AmCrO4Sr in I4mm, No. 107; r2SCAN+U; volume of the unit cell (Z = 2) 180.7 Å³
AlAs2In2Sb in P-3m1, No. 164; optB88-vdW; unit-cell volume (6 atoms) 146.3 Å³
NbSSe3Sn in P3m1, No. 156; rVV10 (remark: doubtful: it relaxed to a cell whose proportions differ from the given one's by over 8%); volume of the unit cell 145.1 Å³; number of atoms in the cell 6; volume per atom 24.18 Å³
Al2Ga2Hf3O16Sn2 in C2/m, No. 12; GGA-PBEsol; cell volume V 590.5 Å³; number of atoms in the cell 50
Cr5Se4Te4 in C2/m, No. 12; r2SCAN meta-GGA; cell volume (26 atoms) 607.9 Å³; volume per atom 23.38 Å³
N3PZn2 in Cmc2_1, No. 36; HSE06 hybrid DFT; cell volume V (24 atoms) 251.5 Å³; volume per atom 10.48 Å³
HK in Fm-3m, No. 225; GGA-PBEsol; cell volume 173.4 Å³; number of formula units Z 4
Hf2ZrCN2 in Immm; r2SCAN+SOC; conventional cell volume (Z = 2) 144.6 Å³
CdHgMg4O6 in P2/m, No. 10; DFT-LDA; unit cell volume (12 atoms) 124.9 Å³
CuGeYb in P6_3/mmc, No. 194; r2SCAN meta-GGA; cell volume V 114.7 Å³; number of atoms in the cell 6
Co12Pd4N3 in P4/mmm; r2SCAN meta-GGA; unit cell volume 210.7 Å³; number of atoms in the cell 19
RbBiF4 in Ama2; r2SCAN meta-GGA; volume of the unit cell (24 atoms) 473.5 Å³
gamma-Fe2O4Si; GGA-PBEsol; unit cell volume 542.9 Å³; number of formula units Z 8
Pt2Ti in Immm, No. 71; r2SCAN meta-GGA; conventional cell volume 91.45 Å³; number of formula units Z 2
SmPt3B in P4mm; r2SCAN meta-GGA; volume of the unit cell 80.70 Å³; number of atoms in the cell 5
ordered Hf0.6Zr0.4S2 in C2/m, No. 12; rev-vdW-DF2; unit cell volume (30 atoms) 669.8 Å³
TlCuPdF5 in Imma; r2SCAN+U; unit cell volume (32 atoms) 495.4 Å³
Al2F3 in C2/m, No. 12; r2SCAN meta-GGA (remark: doubtful: two programs disagree under PBEsol); unit cell volume 333.6 Å³; number of atoms in the cell 20
BaMg2Sn in P4/nmm, No. 129; r2SCAN meta-GGA; cell volume V (80 atoms) 2458 Å³; volume per atom 30.73 Å³
Sc3Ru2Si3 in Cmcm; r2SCAN meta-GGA; volume of the conventional unit cell 537.9 Å³; number of formula units Z 4
TaNbC2 in P-6m2; PET-OMat-S (machine-learned potential); volume of the conventional unit cell 45.24 Å³; number of atoms in the cell 4; volume per atom 11.31 Å³
SrPdAuGe2 in F222; HSE06 hybrid DFT; unit cell volume 412.7 Å³; number of atoms in the cell 20; volume per atom 20.64 Å³
Al2C4Ti5V in P3m1, No. 156; SevenNet-l3i5 (machine-learned potential); unit-cell volume (12 atoms) 150.0 Å³
CoHfNi4 in F-43m, No. 216; r2SCAN meta-GGA; unit cell volume (Z = 4) 293.0 Å³
Sc6IrAlSn in P-6; r2SCAN meta-GGA; volume of the conventional unit cell 198.2 Å³; number of atoms in the cell 9; volume per atom 22.02 Å³
TiO(SeO3) in P21/c; r2SCAN+rVV10; unit cell volume (Z = 4) 303.4 Å³
BeSeTeZn in P3m1, No. 156; PET-OMat-S+D3(BJ) (machine-learned potential); cell volume (4 atoms) 88.75 Å³
cubic CNb; r2SCAN meta-GGA; unit cell volume 89.98 Å³; number of formula units Z 4
defect chalcopyrite Ga2S4Zn; vdW-DF3-opt2; cell volume V 290.2 Å³; number of atoms in the cell 14
Ir2O8TaV in Cmm2, No. 35; GGA-PBEsol; unit cell volume 256.4 Å³; number of atoms in the cell 24
GaLa7O12 in P1, No. 1; r2SCAN meta-GGA; unit-cell volume 322.1 Å³; number of atoms in the cell 20
LaO8Sb2Y in I-4, No. 82; r2SCAN meta-GGA; conventional cell volume 323.3 Å³; number of formula units Z 2